{"formula": "Zr₆NbAl₅", "sg": "P2/m", "xc": "r²SCAN", "free-carrier plasma energy without interband screening [eV]": 2.43, "lowest principal unscreened plasma frequency [eV]": 2.27, "first (lowest) plasmon energy [eV]": 16.20, "−ε′/ε″ (633 nm)": 0.05, "solar absorptance at zero transmittance [%]": 41, "visible light transmittance of a 10 nm film [%]": 20}
{"formula": "Ba₂PtGaN", "sg": "P2₁/m", "xc": "r2SCAN+rVV10", "450 nm reflectance [%]": 40, "550 nm reflectance [%]": 36, "633 nm reflectance [%]": 30, "650 nm reflectance [%]": 28}
{"formula": "Ti₅TaRu₆", "sg": "Immm", "xc": "r²SCAN", "C11 [GPa]": 390, "C12 [GPa]": 129, "C13 [GPa]": 194, "C22 [GPa]": 457, "C23 [GPa]": 129, "C33 [GPa]": 390}
{"formula": "In2(C2O4)(SeO3)2·4H2O", "sg": "P-1", "xc": "r2SCAN+rVV10", "remark": "without LO-TO splitting", "top zone-centre optical mode [cm-1]": 3710}
{"formula": "Sr2VMoO6", "sg": "Cmme", "xc": "r2SCAN+U", "ΔHf [eV/atom]": -2.79}
{"formula": "strontium lutetium oxide", "sg": "Fd-3m", "case": "calculated at 300 K", "xc": "r²SCAN", "frequency ω at which the normalized cumulative κL reaches 50% [cm-1]": 46, "frequency ω at which the normalized cumulative κL reaches 90% [cm-1]": 116}
{"formula": "niobium dioxide bromide", "sg": "P4/n", "case": "(210) surface plane", "xc": "r²SCAN", "surface energy [J m-2]": 0.27}
{"formula": "Mg₂Pd₂Si₃", "sg": "C2/m", "xc": "r²SCAN", "ΔHf [eV/atom]": -0.38}
{"formula": "La₄YSe₇", "sg": "Cm", "xc": "r2SCAN+rVV10", "plasma energy [eV]": 1.83, "√⟨v_F²⟩ [×10⁵ m/s]": 4.97, "ρλ [×10⁻¹⁶ Ω m²]": 74.3, "smallest principal plasma frequency [eV]": 0.88, "maximum Drude plasma frequency [eV]": 2.72, "ρλ product along the best axis [×10⁻¹⁶ Ω m²]": 34.9}
{"formula": "Nb₄B₃C₂", "sg": "Cmcm", "xc": "r²SCAN", "C44 [GPa]": 186, "C55 [GPa]": 269, "C66 [GPa]": 195}
{"formula": "FeNi₅", "sg": "Cmmm", "xc": "r²SCAN", "atomic volume [Å³ per atom]": 10.7}
{"formula": "tetragonal ZnSiAs₂(100)/cubic ZnS(100) stack, coincidence cell 2", "xc": "r2SCAN+rVV10", "shortest cross-interface distance d_min [Å]": 2.31}